1. IrSc6Ge2 (space group P-62m): r²SCAN avg. Bader vol. (Sc) 12.8 Å^3, avg. Bader vol. (Ir) 39.8 Å^3, avg. Bader vol. (Ge) 34.1 Å^3
2. Cu2ZnGeTe4 (space group I-4): r2SCAN+rVV10 avg. Bader vol. (Cu) 16.8 Å^3, avg. Bader vol. (Zn) 16.8 Å^3, avg. Bader vol. (Ge) 21.1 Å^3, avg. Bader vol. (Te) 35.6 Å^3
3. Cs2NaRhCl6 (space group Fm-3m): r2SCAN+rVV10 avg. Bader vol. (Cs) 34.9 Å^3, avg. Bader vol. (Na) 8.9 Å^3, avg. Bader vol. (Rh) 13.2 Å^3, avg. Bader vol. (Cl) 28.8 Å^3
4. Bi2PdSr2 (space group C2/m): r2SCAN+rVV10 avg. Bader vol. (Sr) 21.2 Å^3, avg. Bader vol. (Pd) 27.2 Å^3, avg. Bader vol. (Bi) 40.9 Å^3
5. Pt5Pd2Ni2 (space group C2/m): r²SCAN avg. Bader vol. (Ni) 10.2 Å^3, avg. Bader vol. (Pd) 14.2 Å^3, avg. Bader vol. (Pt) 16.1 Å^3
6. NH4WCl6 (space group C2/c): r2SCAN+U+rVV10 avg. Bader vol. (N) 15.6 Å^3, avg. Bader vol. (H) 2.9 Å^3, avg. Bader vol. (W) 11.6 Å^3, avg. Bader vol. (Cl) 28.4 Å^3
7. Y2Fe7 (space group R-3m): r²SCAN avg. Bader vol. (Y) 15.1 Å^3, avg. Bader vol. (Fe) 15.6 Å^3
8. Ca2GeSe4 (space group Pnma): r2SCAN+rVV10 avg. Bader vol. (Ca) 14.2 Å^3, avg. Bader vol. (Ge) 15.8 Å^3, avg. Bader vol. (Se) 38.8 Å^3
9. In2ZnPt2RhY3 (space group Amm2): r²SCAN avg. Bader vol. (Y) 15.2 Å^3, avg. Bader vol. (Rh) 22.7 Å^3, avg. Bader vol. (Pt) 28.9 Å^3, avg. Bader vol. (Zn) 16.9 Å^3, avg. Bader vol. (In) 22.0 Å^3
10. AgNiBa2N (space group P4/mmm): r²SCAN avg. Bader vol. (Ba) 26.6 Å^3, avg. Bader vol. (Ni) 19.8 Å^3, avg. Bader vol. (Ag) 32.3 Å^3, avg. Bader vol. (N) 14.6 Å^3
11. NpCaP2 (space group R-3m): r²SCAN avg. Bader vol. (Ca) 14.0 Å^3, avg. Bader vol. (Np) 20.4 Å^3, avg. Bader vol. (P) 30.9 Å^3
12. Ag3GeCl2F6 (space group C2/m): r²SCAN avg. Bader vol. (Ag) 18.2 Å^3, avg. Bader vol. (Ge) 5.5 Å^3, avg. Bader vol. (Cl) 24.8 Å^3, avg. Bader vol. (F) 13.6 Å^3
13. IrBa3NaO6 (space group R-3c): r²SCAN avg. Bader vol. (Na) 8.4 Å^3, avg. Bader vol. (Ba) 23.6 Å^3, avg. Bader vol. (Ir) 11.2 Å^3, avg. Bader vol. (O) 14.4 Å^3
14. MgNbZn6 (space group P4/mmm): r²SCAN avg. Bader vol. (Mg) 5.7 Å^3, avg. Bader vol. (Nb) 16.0 Å^3, avg. Bader vol. (Zn) 16.7 Å^3
15. Mg6Cs7F19 (space group C2/m): r²SCAN avg. Bader vol. (Cs) 32.5 Å^3, avg. Bader vol. (Mg) 4.5 Å^3, avg. Bader vol. (F) 15.2 Å^3
16. Nb3Mo2Pd (space group P4/mmm): r²SCAN avg. Bader vol. (Nb) 14.9 Å^3, avg. Bader vol. (Mo) 18.0 Å^3, avg. Bader vol. (Pd) 19.5 Å^3